Simulation summary

compound & symmetry & case & theory & remark & result \\
\hline
Nb$_3$Mo$_5$ & Fmmm, No. 69 & - & PBEsol & - & atomic volume 16.0 Å³/atom \\
Bi$_3$InMo$_2$O$_{12}$ & C2/c, No. 15 & substitutional F impurity at the O site, 8f (0.05, 0.29, 0.53) & r2SCAN with HSE06 band edges & further charges may be stable & (+/0) thermodynamic transition level above the valence band edge 2.94 eV; (+/0) thermodynamic transition level below the conduction band edge 1.02 eV \\
Rb$_5$Tc$_2$O$_6$ & C2/c, No. 15 & - & r2SCAN & - & electric field gradient V$_{zz}$ at Tc -5.37 ×10²¹ V/m²; technetium electric field gradient (EFG) asymmetry parameter 0.53; unsigned quadrupole coupling constant (QCC) of Tc 16.7 MHz; highest ν$_{NQR}$(Tc) 2.73 MHz \\
V$_3$MoCr$_2$ & P4/mmm, No. 123 & - & r2SCAN & - & elastic constant C$_{11}$ 308 GPa; elastic constant C$_{12}$ 65.2 GPa; elastic constant C$_{13}$ 82.7 GPa; elastic constant C$_{33}$ 300 GPa; elastic constant C$_{44}$ 45.3 GPa; elastic constant C$_{66}$ 49.5 GPa \\
Sc4MgHf & P4/mmm & - & r2SCAN & - & interband ε$_2$ at 3 eV 9.3; interband ε$_2$ at 5 eV 5.1 \\
SrCa$_5$S$_6$ & C2/m, No. 12 & substitutional Cl impurity at the S site, Wyckoff site 8j, x = 0.24, y = 0.33, z = 0.75, optimal growth conditions for forming the defect & r2SCAN with HSE06 band edges & further charges may be stable & energy of formation for net charge +1 with the electron chemical potential at the VBM -3.06 eV; energy of formation for net charge 0 with the electron chemical potential at the VBM 0.32 eV \\
Ba$_3$Au$_4$In$_4$ & Immm, No. 71 & - & r2SCAN & - & average Bader charge of Ba 1.30 e; average Bader charge of Au -1.10 e; average Bader charge of In 0.12 e \\
TlBa$_2$YF$_8$ & I$\bar{4}$m2, No. 119 & - & r2SCAN & - & number of 4d electrons per yttrium atom in filled states 0.9; occupied Y 4d band centre relative to the VBM -3.61 eV; number of 2p electrons per fluorine atom in filled states 5.7; occupied F 2p band centre relative to the VBM -2.83 eV \\
BaRh$_2$(P$_2$O$_7$)$_2$ (001) & P$\bar{1}$, No. 2 & O-terminated, with O beneath, from the bulk band edges & HSE06 & - & surface ionization energy 9.31 eV \\
SrGaAlS$_4$ & P4/nbm, No. 125 & - & evGW@r2SCAN & - & calculated VBM–CBM gap 4.90 eV \\
maleevite (BaSi$_2$B$_2$O$_8$) & - & - & r2SCAN+SOC & - & r2SCAN band gap with spin-orbit coupling 6.38 eV \\
Ni2RuInC & P4/mmm & 99Ru Mössbauer spectrum & r2SCAN & - & Ru isomer shift relative to Ru metal -0.51 mm/s; nuclear quadrupole coupling constant of ruthenium -0.55 mm/s; electric field gradient V$_{zz}$ at Ru -7.13 ×10²¹ V/m²; ruthenium electric field gradient (EFG) asymmetry parameter 0.00 \\